TiTa3 (No. 71), under 8 GPa | PBEsol+DMFT | γ: 16.276 mJ/(mol K²)
CaY12Co6 (No. 204) | DFT-r2SCAN | hull distance: 63 meV atom⁻¹ | energy of cohesion: 4.22 eV per atom | electronic DOS g(E_F): 0.66 per eV per atom | bare electronic specific heat coefficient γ: 29.8 mJ/(mol K²) | mass per unit volume: 4.96 g cm⁻³
SrPdAl4 (No. 51) | DFT-r2SCAN | hull distance: 45 meV atom⁻¹ | energy of cohesion: 3.86 eV per atom | electronic DOS g(E_F): 0.28 per eV per atom | bare electronic specific heat coefficient γ: 4.02 mJ/(mol K²) | mass per unit volume: 4.15 g cm⁻³
NiHfTe (Cmcm) | r²SCAN+rVV10 | hull distance: 108 meV atom⁻¹ | energy of cohesion: 5.33 eV per atom | electronic DOS g(E_F): 0.51 per eV per atom | bare electronic specific heat coefficient γ: 3.60 mJ/(mol K²) | mass per unit volume: 9.57 g cm⁻³ | formation energy with SOC: -0.631 eV per atom
CoPtCu4 (P-3m1), (10-10) surface, 4.5 Å film | PBEsol+DMFT | γ: 72.78 mJ/(mol K²)
YHf3N4 (No. 194) | DFT-r2SCAN | hull distance: 39 meV atom⁻¹ | energy of cohesion: 7.20 eV per atom | electronic DOS g(E_F): 0.28 per eV per atom | bare electronic specific heat coefficient γ: 5.20 mJ/(mol K²) | mass per unit volume: 11.55 g cm⁻³ | formation energy with SOC: -1.905 eV per atom
SrYAgSe3 (No. 63) | DFT-PBEsol | lowest optical phonon frequency at Γ (imaginary shown as negative): 39.97 cm^-1 | orientation-averaged linear thermal expansion coefficient α_L(300 K): 17.14 10⁻⁶/K | Grüneisen γ(300 K): 1.585 | molar heat capacity at constant pressure and 300 K: 148.50 J/(mol K) | entropy at 298.15 K: 249.00 J/(mol K)
YAgO2 (No. 14) | r²SCAN, quasi-harmonic to first order, at constant pressure, with the electrons' part, if any | C_p(300 K) from r2SCAN: 86.4 J/(mol K)